First-principles data

SrZrPd2Sb2 (R3m), neutral Sb interstitial, 24-atom cell by r²SCAN → theoretical energy gap between occupied and unoccupied states 0.000 eV
Ga6PAs3Sb2 (Pmm2), V_Ga^{0} (site 5 of 6), simulation box of 24 atoms by GGA-PBE → theoretical energy gap between occupied and unoccupied states 0.000 eV
InGaAlN3 (P3m1), Ge_N (next to 1 Ga and 3 In), substituted fraction x = 1/18 by HSE06+D3(BJ) → theoretical energy gap between occupied and unoccupied states 0.000 eV
Mg2CdZnTe4 (P3m1), In_Zn, substituted fraction x = 1/4 by HSE → theoretical energy gap between occupied and unoccupied states 0.000 eV
InGaPAs (R3m), As_In^{0}, simulation box of 28 atoms by GGA-PBE → theoretical energy gap between occupied and unoccupied states 0.054 eV
Hg2ZnTe3 (Imm2), Bi_Te (next to 2 Hg and 2 Zn), 6.67% Bi-doped by PBE+D3(BJ) → theoretical energy gap between occupied and unoccupied states 0.000 eV
GaAl2AsSb2 (P3m1) by DFT-LDA → theoretical energy gap between occupied and unoccupied states 0.000 eV
In5GaAlN7 (R3m) by GGA-PBE → theoretical energy gap between occupied and unoccupied states 0.000 eV
SnSi2O6 (C2), V_Sn^{0}, simulation box of 36 atoms by r2SCANh → theoretical energy gap between occupied and unoccupied states 2.826 eV, net μ_spin per cell 4 Bohr magnetons, maximum site-projected spin moment 0.739 Bohr magnetons
GeSi7 (Amm2), Bi substituting for Ge, 1 in 4 by GGA-PBEsol → theoretical energy gap between occupied and unoccupied states 0.000 eV
TaNb2N3 (R32), V_Ta^{0}, -1% biaxial strain in the (0001) plane, 24-atom supercell by HSE → theoretical energy gap between occupied and unoccupied states 0.000 eV
Pb2SnSe3 (C2/m) by PW91 (remark: doubtful: the k-points may have missed a band edge, or a crossing of bands) → theoretical energy gap between occupied and unoccupied states 0.090 eV
Mo2S3Se (Imm2), Fe_Mo (next to 2 S and 4 Se), substituted fraction x = 1/8 by rev-vdW-DF2 → theoretical energy gap between occupied and unoccupied states 0.000 eV
Sn2S3Se (P-1), Se_i^{0}, simulation box of 24 atoms by HSE03 → theoretical energy gap between occupied and unoccupied states 0.117 eV
Re1 S1 Te1 (I4̄m2), neutral antisite S on the Re sublattice, supercell size: 24 atoms by PBE0 → theoretical energy gap between occupied and unoccupied states 0.000 eV
ZrSnSe4, ultrathin sheet by PW91 → theoretical energy gap between occupied and unoccupied states 0.000 eV
Ti2Pt2GeSi (R3m), V_Si^{0}, simulation box of 24 atoms by GGA-PBE → theoretical energy gap between occupied and unoccupied states 0.000 eV
K2Pb2Si2O7 (P-3), P_O (2-fold site), substituted fraction x = 1/14 by HSEsol → theoretical energy gap between occupied and unoccupied states 0.000 eV
GeSi11 (P-4m2), Al substituting for Si (site 3 of 6), 9.09% Al by SCAN → theoretical energy gap between occupied and unoccupied states 0.000 eV
Ag2O (P42/nnm), neutral O interstitial, under +1.5% of biaxial strain in the (001) plane, 24-atom cell by r2SCAN+D4 → theoretical energy gap between occupied and unoccupied states 0.000 eV
HfTi2Si3C6 (P31m), B_C (next to 3 Si and 1 Ti), 16.7% B-doped by TASK → theoretical energy gap between occupied and unoccupied states 0.016 eV
PbSnSe2 (R-3m), Se_Sn^{0}, simulation box of 28 atoms by GGA-PBEsol → theoretical energy gap between occupied and unoccupied states 0.000 eV
SnSi2 (P3m1), Al_Si (site 1 of 8), 12.5% Al-doped by GGA-PBEsol → theoretical energy gap between occupied and unoccupied states 0.000 eV
H4CoO2Cl2 (C2/m), Te_Cl, 12.5% Te-doped by HSE → theoretical energy gap between occupied and unoccupied states 1.310 eV, net μ_spin per cell 11 Bohr magnetons, maximum site-projected spin moment 2.703 Bohr magnetons
Mo4S5Se3 (P3m1), neutral S vacancy (site 4 of 5), 36-atom cell by DFT-LDA → theoretical energy gap between occupied and unoccupied states 0.091 eV
Ge3Si3N8 (R3), C_N (next to 2 Ge and 1 Si), substituted fraction x = 1/16 by HSE06@PBE → theoretical energy gap between occupied and unoccupied states 2.261 eV, net μ_spin per cell 1 Bohr magnetons, maximum site-projected spin moment 0.234 Bohr magnetons
CuPt-ordered InGaAs2 by RPBE → theoretical energy gap between occupied and unoccupied states 0.000 eV
beta-RuP4 (P-1), Co substituting for Ru (site 1 of 2), 1 in 6 by r²SCAN → theoretical energy gap between occupied and unoccupied states 0.549 eV
GaIn3N4 (P-43m), neutral Ga vacancy, 32-atom cell by GGA-PBE → theoretical energy gap between occupied and unoccupied states 0.110 eV
TiWN2 (Pmm2), Ti_W^{0}, simulation box of 32 atoms by mBJ → theoretical energy gap between occupied and unoccupied states 0.000 eV
TiSnSSe3, ultrathin sheet by GGA-PBEsol → theoretical energy gap between occupied and unoccupied states 0.000 eV
BiSb3SeTe5 (Cm), neutral Sb interstitial, 30-atom cell by vdW-DF-C09 → theoretical energy gap between occupied and unoccupied states 0.000 eV